We ran GAM on AlCo2Si3 (Pn-3m) and found that its mean atomic volume is 12.7 Å^3/atom.
When Na3CeF7 (Cm) is calculated with r2SCAN, the computed direct gap Eg^dir is 3.28 eV.
We ran PET-OMat-S+D3(BJ) (machine-learned potential) on MgSnO2 (I4mm) and found that its wavenumber of the lowest-lying optical phonon at the Brillouin zone centre (negative if imaginary) is 204.6 cm^-1.
When LiAgBr2 (P3m1) is calculated with r²SCAN+rVV10, the formation energy from the elements is -1.04 eV atom⁻¹.
When a N-for-O substitution in Zr3Y4O12 (P-1) (Wyckoff 2i, x = 0.17, y = 0.43, z = 0.57, growth conditions giving the defect its lowest formation energy) is calculated with r²SCAN with HSE06 band edges, the defect formation energy E^f for a mid-gap Fermi level is 1.41 eV.
When In3Rh9Y3Si2 (P-62m) is calculated with r2SCAN, the shear modulus G is 62.7 GPa, the Young's modulus E is 166 GPa, the Poisson coefficient is 0.32, the crystallographic density Dx is 9.21 g/cm3, the bulk modulus is 158 GPa and the AU is 0.65.
We ran r²SCAN+rVV10 on Bi5In5La2 (C2/m) and found that its L* value is 84, its CIE 1976 a* coordinate is 0.00, its colour coordinate b* is 1 and its C* (CIELAB color) is 1.
We ran r²SCAN+rVV10 on SrRuO3(010) on a Zr3Ge(100) substrate and found that its W_sep is 5.85 J m-2, its shortest interatomic distance across the interface is 2.00 Å and its work function difference (SrRuO3 minus Zr3Ge) is 1.32 eV.
We ran r²SCAN+U on VSn2MgO6 (R-3) and found that its mean atomic volume is 11.5 Å^3/atom.
When Sr4PtN (C2/c) is calculated with r2SCAN, the ρλ product along the least favorable axis is 85.4 ×10⁻¹⁶ Ω m².
We ran r²SCAN+rVV10 with HSE06 band edges on a Zr-for-Bi substitution in BiHSe2O6 (Cc) and found that its ZPL position for electron capture by a center of charge 0 is 2.47 eV, its Franck–Condon shift for electron capture at charge 0 is 1.17 eV, its mean energy of the phonons coupled to electron capture by a center of charge 0 is 64 meV, its classical CC-diagram barrier to nonradiative electron trapping by a defect of charge 0 is 0.36 eV, its emission maximum assuming radiative electron capture by a center of charge 0 is 1.30 eV and its full width at half maximum of the emission band at room temperature for electron capture at charge 0 is 0.70 eV.
When GaCu2Te3 (Cc) is calculated with HSE06, the computed band gap is 0.00 eV.
We ran MACE-MPA-0 (machine-learned potential) on CaKAs (P4/nmm) and found that its mean atomic volume is 33.0 Å^3/atom.
When PuYK2Te4 (P2/m) is calculated with r²SCAN+rVV10, the main component Vzz of the EFG tensor at Y is 0.56 ×10²¹ V/m² and the Y quadrupolar asymmetry parameter ηQ is 0.50.
When electron transport in SnCa2Te3 (Immm) is calculated with r²SCAN + spin-orbit coupling, the (S²σ/τ)_max at room temperature is 33 ×10¹⁰ W/(m K² s), the (S²σ/τ)_max at T = 600 K is 84 ×10¹⁰ W/(m K² s) and the (S²σ/τ)_max at T = 900 K is 120 ×10¹⁰ W/(m K² s).
We ran r²SCAN with HSE06 band edges on a missing N atom in Hf3O3N2 (Cm) (position 2a, x/a = 0.82, y/b = 0, z/c = 0.06) (remark: further charges may be stable) and found that its zero-phonon energy for hole capture at a centre of charge +1 is 2.39 eV, its mean energy of the phonons coupled to hole capture by a centre of charge +1 is 51 meV and its luminescence peak if a centre of charge +1 captures a hole radiatively is 1.66 eV.
We ran r²SCAN + spin-orbit coupling on electrons in Cu3PSe4 (I-42m) (remark: The undoped crystal's own electrons and holes change the coefficient by 10 μV/K or more up to 10¹⁸ per cm³ at 300 K, up to 10¹⁹ at 600 K and up to 10²⁰ at 900 K, and the second set's often at heavier doping and lower temperature too. Those values hang on the gap, and on giving electrons and holes the same relaxation time. r2SCAN usually makes a gap too narrow. HSE06 gives these bands a gap of 0.89 eV) and found that its maximum S²σ/τ at 600 K for abs(S) ≥ 100 μV/K is 15 ×10¹⁰ W/(m K² s).
We ran r2SCAN on CoNi8Cu6 (I4/m) and found that its mean atomic volume is 10.9 Å^3/atom.
When AlSrON (Pca21) is calculated with r2SCAN (remark: signs depend on the cell's orientation), the piezoelectric tensor component e15 is -0.32 C/m², the piezoelectric tensor component e24 is -0.41 C/m², the piezoelectric tensor component e31 is -0.55 C/m², the piezoelectric tensor component e32 is -0.63 C/m² and the piezoelectric tensor component e33 is 0.76 C/m².
When full-Heusler SnMnPd2 is calculated with MS2, the formation energy from the elements is -0.50 eV atom⁻¹.
When the (11-20) surface of InZnPtBa (R3m) (t_film = 9.0 Å) is calculated with PBEsol, the surface energy per unit area is 0.77 J m-2.
We ran r²SCAN+U+rVV10 on Ti3SeCl7 (P3) and found that its conduction-band density-of-states effective mass is 11 m_e, its conduction band effective density of states Nc at room temperature is 9.1e+20 cm^-3, its E(next same-spin CB) − E(lowest CB) is 0.00 eV, its ΔE from CBM to opposite-spin CBM is 0.36 eV, its hole effective mass is 7.0 m_e and its hole DOS effective mass is 11 m_e.
When Be vacancy in Zn3BeSe4 (I-42m) is calculated with r²SCAN with HSE06 band edges, the number of unpaired electrons in the +3 charge state is 1, the number of unpaired electrons in the 0 charge state is 0.00, the number of unpaired electrons in the -1 charge state is 1 and the number of unpaired electrons in the -2 charge state is 0.00.
When IrScYO6 (P-31c) is calculated with r2SCAN, the F_vib including zero-point energy at 50 K is 67 meV per atom, the F_vib including zero-point energy at 100 K is 66 meV per atom, the F_vib including zero-point energy at 200 K is 57 meV per atom, the F_vib including zero-point energy at 298 K is 41 meV per atom, the F_vib including zero-point energy at 600 K is -44 meV per atom and the F_vib including zero-point energy at 1000 K is -212 meV per atom.
We ran r²SCAN+rVV10 with HSE06 band edges on rhombohedral Al2O3(01-12) contacted by Ta(110), lattice match 2 (remark: this method failed a lab check: a barrier's change between two metals on one substrate) and found that its n-type Schottky barrier is 3.42 eV and its p-type Schottky barrier is 4.78 eV.
We ran r2SCAN on K3Mg20In14 (Pm-3m) and found that its density of states at the Fermi level is 0.21 per eV per atom.
We ran r2SCAN on GaPd4Sc3 (P4/mmm) and found that its real part of the dielectric function at 633 nm is -4.3 and its Im(ε) at 633 nm is 5.5.
We ran r2SCAN on Rh3SrGe2 (Imma) and found that its average partial charge on strontium by Bader partitioning is 1.40 e, its average partial charge on rhodium by Bader partitioning is -0.59 e and its average partial charge on germanium by Bader partitioning is 0.19 e.
We ran HSE06 on C4H2KN3O (P21/c) and found that its computed band gap is 5.08 eV.
We ran r2SCAN on CuBiAg2F8 (P-1) and found that its on-site magnetic moment m_Ag is -0.30 Bohr magnetons and its on-site magnetic moment m_Cu is 0.71 Bohr magnetons.
We ran r²SCAN+rVV10 with HSE06 band edges on a S-for-Cl substitution in AuAgCl4 (C2/c) (8f site, fractional coordinates 0.12, 0.02, 0.41) and found that its number of unpaired electrons in the +1 charge state is 2, its number of unpaired electrons in the 0 charge state is 1 and its number of unpaired electrons in the -1 charge state is 0.00.
When SnTl4S4 (P21/c) is calculated with HSE06, the formation energy from the elements is -0.45 eV atom⁻¹.